## monoclinic MnGa2I8 (manganese gallium iodide) (C2/m)
r²SCAN+U+rVV10 results
energy of formation: -0.62 eV per atom

## monoclinic SiTe4 (C2/m), non-spin-polarized
r²SCAN+rVV10 results
energy of formation: 0.03 eV per atom